| compound | space group | system | theory | remark | result |
|---|---|---|---|---|---|
| skutterudite CoAs3 | Im-3 | - | DFT (PBE) | - | elastic constant C33 243 GPa; elastic constant C44 77.1 GPa; elastic constant C66 77.1 GPa |
| YNbGe | I4/mmm | - | r2SCAN meta-GGA | - | resistivity times mean free path along worst axis 50.4 ×10⁻¹⁶ Ω m² |
| Zn2SnGeN4 | Pmn2_1, #31 | - | r2SCAN meta-GGA | - | density 6.36 g/cm³; energy above competing phases 11 meV/atom; cohesive energy 3.86 eV/atom |
| ScPd2Au6 | C2/m, #12 | - | r2SCAN meta-GGA | - | absorption of a small sphere in water (400 to 700 nm) 16 μm²/μm³; absorption of a small sphere in water (700 to 1350 nm) 5.5 μm²/μm³ |
| amorphous Si85Al15 oxynitride with 50% N | - | - | r²SCAN+rVV10 | a learned potential made the glass | density 2.81 g/cm³ |
| In7P5As2 | I-4m2 | +4.5% biaxial strain in the (100) plane | HSE06 hybrid DFT | - | calculated smallest direct gap 0.344 eV |
| ScCo4Al | F-43m, #216 | - | r2SCAN meta-GGA | - | absorption of a small sphere in water (400 to 700 nm) 15 μm²/μm³; absorption of a small sphere in water (700 to 1350 nm) 4.7 μm²/μm³ |
| Y4PtAg3 | Pmm2, #25 | - | r2SCAN meta-GGA | - | states at the Fermi level per eV per atom of its element (Y 4d) 0.95; states at the Fermi level per eV per atom of its element (Pt 5d) 0.092; states at the Fermi level per eV per atom of its element (Ag 4d) 0.037 |